DFT results

crystal & space group & system & theory & result \\
\hline
ordered Mg0.5Hg0.5S & P-4m2, tetragonal & at 300 K & r²SCAN & median speed (heat carriers along the worst direction) 1.5 km/s; median lifetime (heat carriers along the worst direction) 20 ps \\
As2Te5 & C2/m, monoclinic & at 600 K & r2SCAN+rVV10 & median speed (heat carriers along the worst direction) 0.75 km/s; median lifetime (heat carriers along the worst direction) 4.5 ps \\
Au2BaGeS4 & C2221, orthorhombic & at 600 K & r²SCAN & median speed (heat carriers along the worst direction) 0.82 km/s; median lifetime (heat carriers along the worst direction) 5.4 ps \\
Mn3PSe8 & R-3m & at 600 K & r2SCAN+rVV10 & median speed (heat carriers along the best direction) 2.1 km/s; median lifetime (heat carriers along the best direction) 11 ps \\
β-platinum dioxide & Pnnm, orthorhombic & at 300 K & r²SCAN & median speed (heat carriers along the worst direction) 2.6 km/s; median lifetime (heat carriers along the worst direction) 49 ps \\
FeP3O11 & C2/c & at 300 K & r2SCAN+U & median speed (heat carriers along the worst direction) 1.5 km/s; median lifetime (heat carriers along the worst direction) 5.4 ps \\
chromium diselenide (CrSe2) & P63/mmc, hexagonal & at 600 K & r2SCAN+rVV10 & median speed (heat carriers along the worst direction) 1.4 km/s; median lifetime (heat carriers along the worst direction) 45 ps \\
L-SbOF & Pnma & at 300 K & r2SCAN+rVV10 & median speed (heat carriers along the best direction) 2.3 km/s; median lifetime (heat carriers along the best direction) 2.1 ps \\
GaScZn3O6 & R3m, rhombohedral & at 300 K & r²SCAN & median speed (heat carriers along the best direction) 2.2 km/s; median lifetime (heat carriers along the best direction) 22 ps \\
K2BaTa2O7 & I4/mmm & at 600 K & r²SCAN & median speed (heat carriers along the best direction) 2.3 km/s; median lifetime (heat carriers along the best direction) 1.9 ps \\
copper nitrate (Cu(NO3)2) & P-1, triclinic & at 300 K & r2SCAN+rVV10 & median speed (heat carriers along the worst direction) 1.4 km/s; median lifetime (heat carriers along the worst direction) 5.8 ps \\
FeMnNiS3 & P21/m, monoclinic & at 300 K & r2SCAN+rVV10 & median speed (heat carriers along the worst direction) 1.5 km/s; median lifetime (heat carriers along the worst direction) 39 ps \\
Y2CaS4 & Pnma, orthorhombic & at 300 K & r²SCAN & median speed (heat carriers along the best direction) 2.0 km/s; median lifetime (heat carriers along the best direction) 5.6 ps \\
potassium lanthanum sulfide (KLaS2) & R-3m, rhombohedral & at 600 K & r2SCAN+rVV10 & median speed (heat carriers along the best direction) 1.8 km/s; median lifetime (heat carriers along the best direction) 4.1 ps \\
Sc2H3P3O9 & P63/m, hexagonal & at 300 K & r²SCAN & median speed (heat carriers along the best direction) 2.5 km/s \\
PbYCuS3 & Pnma & at 300 K & r²SCAN & median speed (heat carriers along the best direction) 1.5 km/s; median lifetime (heat carriers along the best direction) 1.2 ps \\
InSbSe4 & P2/m & at 300 K & r2SCAN+rVV10 & median speed (heat carriers along the worst direction) 1.1 km/s; median lifetime (heat carriers along the worst direction) 43 ps \\
BaW2O6 & C2/m & at 300 K & r2SCAN+U & median speed (heat carriers along the worst direction) 1.4 km/s; median lifetime (heat carriers along the worst direction) 9.7 ps \\
Ga2MgTe4 & P-42m, tetragonal & at 300 K & r2SCAN+rVV10 & median speed (heat carriers along the best direction) 1.3 km/s; median lifetime (heat carriers along the best direction) 29 ps \\
Sm2O2Te & I4/mmm, tetragonal & at 600 K & r²SCAN & median speed (heat carriers along the best direction) 1.9 km/s; median lifetime (heat carriers along the best direction) 1.8 ps \\
AgNd3SiS7 & P63, hexagonal & at 300 K & r²SCAN & median speed (heat carriers along the best direction) 1.8 km/s; median lifetime (heat carriers along the best direction) 10 ps \\
A7 P & R-3m & at 600 K & r2SCAN+rVV10 & median speed (heat carriers along the best direction) 2.9 km/s; median lifetime (heat carriers along the best direction) 2.9 ps \\
Nb2Pd3Se8 & Pbam & at 300 K & r²SCAN & median speed (heat carriers along the best direction) 2.0 km/s; median lifetime (heat carriers along the best direction) 30 ps \\
HfLa2O5 & Pnma, orthorhombic & at 300 K & r²SCAN & median speed (heat carriers along the best direction) 2.2 km/s; median lifetime (heat carriers along the best direction) 15 ps \\
YbHCl & P4/nmm, tetragonal & at 300 K & r²SCAN & median speed (heat carriers along the best direction) 1.4 km/s; median lifetime (heat carriers along the best direction) 10 ps \\
ZrHf2N4 & Cmcm, orthorhombic & at 600 K & r²SCAN & median speed (heat carriers along the best direction) 2.8 km/s; median lifetime (heat carriers along the best direction) 2.2 ps \\
Al5O3N3 & Pmm2 & at 300 K & r²SCAN & median speed (heat carriers along the worst direction) 2.7 km/s; median lifetime (heat carriers along the worst direction) 30 ps \\
Li2Nb2SeS3 & P3m1 & at 300 K & r²SCAN & median speed (heat carriers along the worst direction) 2.5 km/s; median lifetime (heat carriers along the worst direction) 17 ps \\